{"formula": "C16H28N2O5S", "sg": "P1", "xc": "r2SCAN+rVV10", "electron effective mass for density of states calculations [mₑ]": 6.1, "conduction-band effective DOS at 300 K [cm^-3]": 3.8e+20, "spacing of the two lowest CBs [eV]": 0.12, "mh* (DOS) [mₑ]": 23, "NV (300 K) [cm^-3]": 2.7e+21, "energy separation between the two highest valence bands [eV]": 0.44}
{"formula": "C6H16Cl2GeN8", "sg": "C2/c", "xc": "r2SCAN+rVV10", "electron effective mass for density of states calculations [mₑ]": 5.1, "conduction-band effective DOS at 300 K [cm^-3]": 2.9e+20, "spacing of the two lowest CBs [eV]": 0.00, "hole effective mass [mₑ]": 25, "mh* (DOS) [mₑ]": 16, "NV (300 K) [cm^-3]": 1.5e+21}
{"formula": "radium gadolinium iron oxide RaGdFe2O5", "sg": "P4/mmm", "xc": "r2SCAN+U", "electron effective mass for density of states calculations [mₑ]": 7.8, "conduction-band effective DOS at 300 K [cm^-3]": 5.5e+20, "splitting between the lowest CB and the next like-spin CB [eV]": 0.57, "hole effective mass [mₑ]": 1.6, "mh* (DOS) [mₑ]": 5.6, "NV (300 K) [cm^-3]": 3.3e+20}
{"formula": "sodium scandium plutonium sulfide Na3ScPu2S6", "sg": "C2/m", "xc": "r2SCAN", "electron effective mass for density of states calculations [mₑ]": 18, "conduction-band effective DOS at 300 K [cm^-3]": 2e+21, "splitting between the lowest CB and the next like-spin CB [eV]": 0.00, "mh* (DOS) [mₑ]": 22, "NV (300 K) [cm^-3]": 2.6e+21, "valence-band separation Ev1 − Ev2 within the VBM spin channel [eV]": 0.00}
{"formula": "strontium scandium molybdenum oxide Sr4ScMoO8", "sg": "P2/m", "xc": "r2SCAN+U", "electron effective mass for density of states calculations [mₑ]": 1.5, "conduction-band effective DOS at 300 K [cm^-3]": 4.4e+19, "splitting between the lowest CB and the next like-spin CB [eV]": 0.39, "mh* (DOS) [mₑ]": 20, "NV (300 K) [cm^-3]": 2.2e+21, "valence-band separation Ev1 − Ev2 within the VBM spin channel [eV]": 1.37}
{"formula": "C19H14N2O3", "sg": "P-1", "xc": "r2SCAN+rVV10", "electron effective mass for density of states calculations [mₑ]": 8.5, "conduction-band effective DOS at 300 K [cm^-3]": 6.2e+20, "spacing of the two lowest CBs [eV]": 0.02, "hole effective mass [mₑ]": 13, "mh* (DOS) [mₑ]": 9.1, "NV (300 K) [cm^-3]": 6.9e+20}
{"formula": "barium lanthanum indium oxide BaLaInO4", "sg": "P21/c", "xc": "r2SCAN", "electron effective mass for density of states calculations [mₑ]": 0.41, "conduction-band effective DOS at 300 K [cm^-3]": 6.5e+18, "spacing of the two lowest CBs [eV]": 0.69, "hole effective mass [mₑ]": 1.8, "mh* (DOS) [mₑ]": 2.4, "NV (300 K) [cm^-3]": 9.2e+19}
{"formula": "rubidium nickel platinum selenide Rb2NiPt2Se4", "sg": "Fmmm", "xc": "r2SCAN+rVV10", "electron effective mass for density of states calculations [mₑ]": 1.4, "conduction-band effective DOS at 300 K [cm^-3]": 3.9e+19, "spacing of the two lowest CBs [eV]": 0.65, "hole effective mass [mₑ]": 1.0, "mh* (DOS) [mₑ]": 0.99, "NV (300 K) [cm^-3]": 2.5e+19}
{"formula": "magnesium zirconium selenide MgZrSe3", "sg": "P21/m", "xc": "r2SCAN+rVV10", "electron effective mass for density of states calculations [mₑ]": 1.6, "conduction-band effective DOS at 300 K [cm^-3]": 5.2e+19, "spacing of the two lowest CBs [eV]": 0.35, "hole effective mass [mₑ]": 0.51, "mh* (DOS) [mₑ]": 0.67, "NV (300 K) [cm^-3]": 1.4e+19}
{"formula": "C10H18O4S2", "sg": "P21/c", "xc": "r2SCAN+rVV10", "electron effective mass for density of states calculations [mₑ]": 9.0, "conduction-band effective DOS at 300 K [cm^-3]": 6.8e+20, "spacing of the two lowest CBs [eV]": 0.00, "hole effective mass [mₑ]": 6.3, "mh* (DOS) [mₑ]": 10, "NV (300 K) [cm^-3]": 8.1e+20}
{"formula": "AgHfO5As", "sg": "C2/c", "xc": "r2SCAN", "electron effective mass for density of states calculations [mₑ]": 0.46, "conduction-band effective DOS at 300 K [cm^-3]": 7.8e+18, "spacing of the two lowest CBs [eV]": 1.47, "hole effective mass [mₑ]": 8.9, "mh* (DOS) [mₑ]": 8.4, "NV (300 K) [cm^-3]": 6.1e+20}
{"formula": "rubidium thallium cerium fluoride RbTlCeF6", "sg": "P42nm", "xc": "r2SCAN", "electron effective mass for density of states calculations [mₑ]": 49, "conduction-band effective DOS at 300 K [cm^-3]": 8.7e+21, "spacing of the two lowest CBs [eV]": 0.00, "hole effective mass [mₑ]": 17, "mh* (DOS) [mₑ]": 21, "NV (300 K) [cm^-3]": 2.5e+21}
{"formula": "aluminum sulfide AlS", "sg": "Imm2", "xc": "r2SCAN", "electron effective mass for density of states calculations [mₑ]": 0.82, "conduction-band effective DOS at 300 K [cm^-3]": 1.9e+19, "spacing of the two lowest CBs [eV]": 2.38, "hole effective mass [mₑ]": 1.1, "mh* (DOS) [mₑ]": 3.2, "NV (300 K) [cm^-3]": 1.4e+20}
{"formula": "barium yttrium aluminum selenide BaYAlSe4", "sg": "P21/m", "xc": "r2SCAN+rVV10", "electron effective mass for density of states calculations [mₑ]": 0.61, "conduction-band effective DOS at 300 K [cm^-3]": 1.2e+19, "spacing of the two lowest CBs [eV]": 0.86, "hole effective mass [mₑ]": 0.72, "mh* (DOS) [mₑ]": 1.3, "NV (300 K) [cm^-3]": 3.7e+19}
{"formula": "C14H15N3S", "sg": "P-1", "xc": "r2SCAN+rVV10", "electron effective mass for density of states calculations [mₑ]": 2.1, "conduction-band effective DOS at 300 K [cm^-3]": 7.5e+19, "spacing of the two lowest CBs [eV]": 0.25, "hole effective mass [mₑ]": 9.4, "mh* (DOS) [mₑ]": 11, "NV (300 K) [cm^-3]": 9.2e+20}
{"formula": "TiBaP2S8", "sg": "P-3", "xc": "r2SCAN", "electron effective mass for density of states calculations [mₑ]": 8.2, "conduction-band effective DOS at 300 K [cm^-3]": 5.9e+20, "spacing of the two lowest CBs [eV]": 0.00, "hole effective mass [mₑ]": 1.2, "mh* (DOS) [mₑ]": 1.9, "NV (300 K) [cm^-3]": 6.6e+19}